DFT results

We ran r²SCAN on cubic cadmium peroxide [Pa3̄] and found that its EFG V_zz (Cd) is 0.41 ×10²¹ V/m², its quadrupole asymmetry parameter for cadmium is 0.00, its EFG V_zz (O) is 28.8 ×10²¹ V/m², its quadrupole asymmetry parameter for oxygen is 0.00, its size of the O NMR quadrupolar coupling C_Q is 17.8 MHz and its highest zero-field quadrupole resonance frequency of the O nuclei is 5.34 MHz. When Rb₂Be₃Se₄ [Ibam] is calculated with r²SCAN, the EFG V_zz (Rb) is -2.95 ×10²¹ V/m², the quadrupole asymmetry parameter for rubidium is 0.43, the size of the Rb NMR quadrupolar coupling C_Q is 9.53 MHz, the highest zero-field quadrupole resonance frequency of the Rb nuclei is 4.91 MHz, the EFG V_zz (Se) is -7.35 ×10²¹ V/m² and the quadrupole asymmetry parameter for selenium is 0.81. When Ti₄Al₂CO [P3̄m1] is calculated with r²SCAN, the EFG V_zz (O) is -0.92 ×10²¹ V/m², the quadrupole asymmetry parameter for oxygen is 0.00, the size of the O NMR quadrupolar coupling C_Q is 0.570 MHz and the highest zero-field quadrupole resonance frequency of the O nuclei is 0.171 MHz. We ran r²SCAN on Ti₃FeAl₃Si₂ [P6̄2m] and found that its EFG V_zz (Al) is -1.87 ×10²¹ V/m², its quadrupole asymmetry parameter for aluminum is 0.23, its size of the Al NMR quadrupolar coupling C_Q is 6.64 MHz, its highest zero-field quadrupole resonance frequency of the Al nuclei is 1.97 MHz, its EFG V_zz (Si) is -0.89 ×10²¹ V/m² and its quadrupole asymmetry parameter for silicon is 0.00. When CuAsSe₂ [Pnma] is calculated with r2SCAN+rVV10, the EFG V_zz (Cu) is -1.01 ×10²¹ V/m², the quadrupole asymmetry parameter for copper is 0.25, the size of the Cu NMR quadrupolar coupling C_Q is 5.36 MHz, the highest zero-field quadrupole resonance frequency of the Cu nuclei is 2.71 MHz, the EFG V_zz (As) is -14.6 ×10²¹ V/m² and the quadrupole asymmetry parameter for arsenic is 0.04. When NbSnSb [Fmmm] is calculated with r²SCAN, the EFG V_zz (Nb) is -6.13 ×10²¹ V/m², the quadrupole asymmetry parameter for niobium is 0.51, the size of the Nb NMR quadrupolar coupling C_Q is 47.4 MHz, the highest zero-field quadrupole resonance frequency of the Nb nuclei is 7.74 MHz, the EFG V_zz (Sn) is -17.4 ×10²¹ V/m² and the quadrupole asymmetry parameter for tin is 0.75. We ran r²SCAN on YNiAl₂ [Cmmm] and found that its EFG V_zz (Y) is 3.51 ×10²¹ V/m², its quadrupole asymmetry parameter for yttrium is 0.11, its EFG V_zz (Ni) is -1.09 ×10²¹ V/m², its quadrupole asymmetry parameter for nickel is 0.69, its size of the Ni NMR quadrupolar coupling C_Q is 4.28 MHz and its highest zero-field quadrupole resonance frequency of the Ni nuclei is 2.30 MHz. We ran r2SCAN+U on SrCu₄TiO(PO₄)₄ [P42₁2] and found that its EFG V_zz (Sr) is 5.44 ×10²¹ V/m², its quadrupole asymmetry parameter for strontium is 0.65, its size of the Sr NMR quadrupolar coupling C_Q is 40.1 MHz, its highest zero-field quadrupole resonance frequency of the Sr nuclei is 6.45 MHz, its EFG V_zz (Cu) is -13.4 ×10²¹ V/m² and its quadrupole asymmetry parameter for copper is 0.04. We ran r²SCAN on Na₃AsS₃ (trisodium trithioarsenite) [P2₁3] and found that its EFG V_zz (As) is -18.1 ×10²¹ V/m², its quadrupole asymmetry parameter for arsenic is 0.00, its size of the As NMR quadrupolar coupling C_Q is 136 MHz, its highest zero-field quadrupole resonance frequency of the As nuclei is 68.0 MHz, its EFG V_zz (S) is 16.2 ×10²¹ V/m² and its quadrupole asymmetry parameter for sulfur is 0.08. We ran r²SCAN on RaPtCm₂O₅ [P4/mbm] and found that its EFG V_zz (Ra) is -14.1 ×10²¹ V/m² and its quadrupole asymmetry parameter for radium is 0.00. When VAu₇ [Fm3̄m] is calculated with r²SCAN, the EFG V_zz (V) is 0.00 ×10²¹ V/m². We ran r²SCAN on MgIn₅S₈ [F4̄3m] and found that its EFG V_zz (Mg) is 0.00 ×10²¹ V/m².